{"formula": "Rh3Ti2Zr", "sg": "P4/mmm, No. 123", "xc": "r²SCAN", "shear modulus [GPa]": 56.3, "Young's modulus [GPa]": 154, "Poisson ratio": 0.36, "density [g/cm³]": 8.75, "hydrostatic bulk modulus [GPa]": 187}
{"formula": "InBaF5", "sg": "Immm, No. 71", "xc": "r²SCAN", "shear modulus [GPa]": 18.0, "Young's modulus [GPa]": 49.0, "Poisson ratio": 0.36, "density [g/cm³]": 4.09, "hydrostatic bulk modulus [GPa]": 55.3, "universal anisotropy index": 14}
{"formula": "Mn11Na4O24", "sg": "C2/m, No. 12", "xc": "r2SCAN+U", "shear modulus [GPa]": 35, "Young's modulus [GPa]": 90}
{"formula": "Pt3PdB2", "sg": "Pm, No. 6", "xc": "r²SCAN", "shear modulus [GPa]": 56.9, "Young's modulus [GPa]": 157, "Poisson ratio": 0.38, "density [g/cm³]": 15.2, "hydrostatic bulk modulus [GPa]": 221, "universal anisotropy index": 1.4}
{"formula": "InAgSiSe4", "sg": "I-4, No. 82", "xc": "r2SCAN+rVV10", "shear modulus [GPa]": 19.1, "Young's modulus [GPa]": 49.2, "Poisson ratio": 0.29, "density [g/cm³]": 5.30, "hydrostatic bulk modulus [GPa]": 38.2, "universal anisotropy index": 0.92}
{"formula": "BiK2RbBr6", "sg": "R3, No. 146", "xc": "r2SCAN+rVV10", "shear modulus [GPa]": 3.6, "Young's modulus [GPa]": 10.0, "Poisson ratio": 0.38, "density [g/cm³]": 3.61, "hydrostatic bulk modulus [GPa]": 13.3, "universal anisotropy index": 1.2}
{"formula": "Ga4Rh5Fe", "sg": "R-3m, No. 166", "xc": "r²SCAN", "shear modulus [GPa]": 85, "Young's modulus [GPa]": 225}
{"formula": "In4RhSc5", "sg": "P4/mmm, No. 123", "xc": "r²SCAN", "shear modulus [GPa]": 41.4, "Young's modulus [GPa]": 106, "Poisson ratio": 0.28, "density [g/cm³]": 6.17, "hydrostatic bulk modulus [GPa]": 80.2, "universal anisotropy index": 0.67}
{"formula": "NaCaSiO4H", "sg": "P21, No. 4", "xc": "r²SCAN", "shear modulus [GPa]": 48.2, "Young's modulus [GPa]": 122, "Poisson ratio": 0.27, "density [g/cm³]": 2.80, "hydrostatic bulk modulus [GPa]": 87.3, "universal anisotropy index": 0.25}
{"formula": "elpasolite YNaRb2F6", "xc": "r²SCAN", "shear modulus [GPa]": 23, "Young's modulus [GPa]": 58}
{"formula": "Al5Cu5GeO12", "sg": "Pm, No. 6", "xc": "r2SCAN+U", "shear modulus [GPa]": 56, "Young's modulus [GPa]": 141}
{"formula": "Ge2P2S6", "sg": "Pc, No. 7", "xc": "r2SCAN+rVV10", "shear modulus [GPa]": 12.1, "Young's modulus [GPa]": 29.6, "Poisson ratio": 0.22, "density [g/cm³]": 2.91, "hydrostatic bulk modulus [GPa]": 15.5, "universal anisotropy index": 2.3}
{"formula": "GaRuMnTi", "sg": "F-43m, No. 216", "xc": "r2SCAN+rVV10", "shear modulus [GPa]": 55, "Young's modulus [GPa]": 147}
{"formula": "Ca2B2O5", "sg": "P21/c, No. 14", "lab value": "density = 2.85 g/cm³", "xc": "r²SCAN", "shear modulus [GPa]": 40.3, "Young's modulus [GPa]": 105, "Poisson ratio": 0.31, "density [g/cm³]": 2.79, "hydrostatic bulk modulus [GPa]": 89.6, "universal anisotropy index": 0.60}
{"formula": "Mn8Co16Si7As", "sg": "Fm-3m", "xc": "r²SCAN", "shear modulus [GPa]": 123, "Young's modulus [GPa]": 313}
{"formula": "ZnCdSb2", "sg": "P21/c, No. 14", "xc": "r²SCAN", "shear modulus [GPa]": 27, "Young's modulus [GPa]": 69}
{"formula": "Ni25Si9", "sg": "P-3, No. 147", "xc": "LDA", "shear modulus [GPa]": 73, "Young's modulus [GPa]": 198}
{"formula": "Ga3In2Mg4", "sg": "C2/m, No. 12", "xc": "r²SCAN", "shear modulus [GPa]": 12.5, "Young's modulus [GPa]": 34.7, "Poisson ratio": 0.39, "density [g/cm³]": 4.83, "hydrostatic bulk modulus [GPa]": 50.1, "universal anisotropy index": 1.1}
{"formula": "GaPdRhHf", "sg": "I-4m2, No. 119", "xc": "r²SCAN", "shear modulus [GPa]": 53.1, "Young's modulus [GPa]": 146, "Poisson ratio": 0.37, "density [g/cm³]": 12.2, "hydrostatic bulk modulus [GPa]": 188, "universal anisotropy index": 5.1}
{"formula": "La6P5Te", "sg": "C2/m, No. 12", "xc": "r2SCAN+rVV10", "shear modulus [GPa]": 45.2, "Young's modulus [GPa]": 113, "Poisson ratio": 0.25, "density [g/cm³]": 5.40, "hydrostatic bulk modulus [GPa]": 75.4, "universal anisotropy index": 0.90}
{"formula": "TiTaCrMn", "sg": "F-43m", "xc": "r²SCAN", "shear modulus [GPa]": 79.7, "Young's modulus [GPa]": 208, "Poisson ratio": 0.30, "density [g/cm³]": 9.79, "hydrostatic bulk modulus [GPa]": 175, "universal anisotropy index": 0.18}
{"formula": "PtRh5", "sg": "Cmmm, No. 65", "xc": "r²SCAN", "shear modulus [GPa]": 150, "Young's modulus [GPa]": 381, "Poisson ratio": 0.27, "density [g/cm³]": 14.1, "hydrostatic bulk modulus [GPa]": 281, "universal anisotropy index": 0.25}
{"formula": "hcp Ru", "sg": "P63/mmc", "lab value": "shear modulus = 172.6 GPa, Young's modulus = 432 GPa (hcp), Poisson's ratio = 0.25 (hcp, 298 K, annealed), density = 12.3 g/cm³ (hcp, 300 K), bulk modulus = 320.8 GPa (298 K, isothermal)", "xc": "r²SCAN", "shear modulus [GPa]": 209, "Young's modulus [GPa]": 520, "Poisson ratio": 0.25, "density [g/cm³]": 12.4, "hydrostatic bulk modulus [GPa]": 340, "universal anisotropy index": 0.03}
{"formula": "PHF4", "sg": "Pbcm, No. 57", "xc": "r2SCAN+rVV10", "shear modulus [GPa]": 6, "Young's modulus [GPa]": 15}
{"formula": "In2HgSe3Br2", "sg": "C2, No. 5", "xc": "r2SCAN+rVV10", "shear modulus [GPa]": 9, "Young's modulus [GPa]": 25}
{"formula": "Sn2Zr3", "sg": "P4/mbm, No. 127", "xc": "r²SCAN", "shear modulus [GPa]": 67, "Young's modulus [GPa]": 167}
{"formula": "Sc3CSb", "sg": "Pm-3m, No. 221", "xc": "r²SCAN", "shear modulus [GPa]": 80.3, "Young's modulus [GPa]": 193, "Poisson ratio": 0.20, "density [g/cm³]": 4.85, "hydrostatic bulk modulus [GPa]": 107, "universal anisotropy index": 0.06}
{"formula": "ZrTeSe", "sg": "P3m1, No. 156", "xc": "r2SCAN+rVV10", "shear modulus [GPa]": 21, "Young's modulus [GPa]": 51}
{"formula": "YLaPS", "sg": "R3m, No. 160", "xc": "r²SCAN", "shear modulus [GPa]": 52.5, "Young's modulus [GPa]": 131, "Poisson ratio": 0.24, "density [g/cm³]": 4.96, "hydrostatic bulk modulus [GPa]": 85.4, "universal anisotropy index": 0.86}
{"formula": "Sn4PtPd2", "sg": "C2/m, No. 12", "xc": "r²SCAN", "shear modulus [GPa]": 30.8, "Young's modulus [GPa]": 83.5, "Poisson ratio": 0.35, "density [g/cm³]": 9.84, "hydrostatic bulk modulus [GPa]": 91.5, "universal anisotropy index": 3.7}
{"formula": "Y2Mg3In", "sg": "Fmmm", "xc": "r²SCAN", "shear modulus [GPa]": 34.9, "Young's modulus [GPa]": 84.6, "Poisson ratio": 0.21, "density [g/cm³]": 3.91, "hydrostatic bulk modulus [GPa]": 48.3, "universal anisotropy index": 0.17}
{"formula": "CdDyCsSe3", "sg": "Cmcm, No. 63", "lab value": "density = 5.755 g/cm³ (orthorhombic, 153 K, X-ray density)", "xc": "r2SCAN+rVV10", "shear modulus [GPa]": 18.4, "Young's modulus [GPa]": 45.2, "Poisson ratio": 0.23, "density [g/cm³]": 5.77, "hydrostatic bulk modulus [GPa]": 26.1, "universal anisotropy index": 0.92}